Calculated properties

1. BiTiOsO6 (P312): DFT-r2SCAN total magnetization 0.00 μB per formula unit